Computed values

Q: What does r2SCAN meta-GGA give for Ca2AgIn3 [Pmm2]?
A: The energy above hull is 23 meV/atom, the cohesive energy is 2.87 eV/atom, the states at Fermi level is 0.36 per eV per atom, the unenhanced Sommerfeld coefficient is 5.04 mJ/(mol K²) and the density is 5.71 g/cm³.

Q: What does r2SCAN meta-GGA give for Co3Sn2 with 1/12 of the Co sublattice occupied by Fe?
A: The volume change on forming from the elements is -11.6 %, the heat of formation is 0.0216 eV/atom and the energy above competing phases is 0.055 eV/atom.